{"compound": "NaZnCl₃", "space_group": "No. 148", "method": "r2SCAN meta-GGA", "remark": "doubtful", "hole conductivity effective mass (directional harmonic mean) [m0]": 1.711}
{"compound": "Rh₃Co₇(110)", "space_group": "No. 38", "system": "7.8 Å film", "method": "DFT (PBEsol)", "surface energy σ [J/m2]": 2.72}
{"compound": "Cs3OBr", "space_group": "P63/mmc", "method": "r2SCAN+rVV10", "m_e* in the ab plane [m0]": 0.37, "c-axis electron effective mass [m0]": 0.39}
{"compound": "CsRb₃Ag₂Sb₂", "space_group": "No. 6", "method": "r2SCAN+rVV10", "formation energy from the elements [eV/atom]": -0.47}
{"compound": "Ba₃SrAg", "space_group": "No. 221", "method": "HSE03", "density of states within about 0.4 eV of the Fermi energy [states/eV per atom]": 1.138}
{"compound": "Cr₃Co₄", "space_group": "No. 139", "method": "DFT (PBEsol)", "remark": "doubtful: it relaxed to a cell whose proportions differ from the given one's by over 8%", "V/N [Å3/atom]": 10.7}
{"compound": "Ca2GaVO6", "space_group": "P21/c", "method": "r2SCAN meta-GGA", "average QTAIM atomic volume of Ca [Å^3]": 11.1, "average QTAIM atomic volume of Ga [Å^3]": 6.7, "average QTAIM atomic volume of V [Å^3]": 6.1, "average QTAIM atomic volume of O [Å^3]": 12.0}
{"compound": "monoclinic HfO2", "space_group": "P21/c", "system": "As on O's site, site 4e at 0.43 0.17 0.66", "method": "r2SCAN with HSE06 band edges", "remark": "further charges may be stable", "ZPL (h⁺ capture at q = -1) [eV]": 3.42, "average phonon energy for hole capture in charge state -1 [meV]": 54, "photoluminescence peak energy for radiative recombination of a valence-band hole with the defect in charge state -1 [eV]": 2.43}
{"compound": "Ta₄GeB", "space_group": "No. 124", "method": "r2SCAN meta-GGA", "5d-projected local density of states at the Fermi level per eV per tantalum atom": 0.46, "4s-projected local density of states at the Fermi level per eV per germanium atom": 0.004, "4p-projected local density of states at the Fermi level per eV per germanium atom": 0.055, "2p-projected local density of states at the Fermi level per eV per boron atom": 0.063}
{"compound": "Cu₂InGaS₄", "space_group": "No. 82", "system": "substitutional praseodymium on the indium site, in the growth that favours it most", "method": "r2SCAN with HSE06 band edges", "E_form (E_F at midgap) [eV]": 1.26}
{"compound": "Ag3SbBr2F6", "space_group": "C2/m", "method": "r2SCAN meta-GGA", "magnitude of the Br quadrupole coupling constant [MHz]": 115, "maximum bromine nuclear quadrupole resonance (NQR) frequency [MHz]": 62.0}
{"compound": "YAlTe3", "space_group": "Ama2", "method": "HSE06 hybrid DFT", "calculated single-layer band gap [eV]": 1.67}
{"compound": "Ba3YScS6", "space_group": "R-3c", "system": "(12-32) surface, ending in YS (out of Y2S3) over S", "method": "r2SCAN+rVV10", "Δz of surface Y (positive away from the slab center) [Å]": -0.29, "Δz of surface S (positive away from the slab center) [Å]": -0.14}
{"compound": "La₂CeSi₂", "space_group": "No. 127", "method": "r2SCAN meta-GGA", "formation energy from the elements [eV/atom]": -0.68}
{"compound": "KCuPuSe₃", "space_group": "No. 63", "method": "r2SCAN+rVV10", "electron m* (∥ a) [m0]": 4.3, "c-axis electron effective mass [m0]": 12}
{"compound": "Ba₅SnS₆", "space_group": "No. 12", "system": "+1.5% biaxial strain in the (100) plane", "method": "r2SCAN meta-GGA", "V/N [Å3/atom]": 32.2}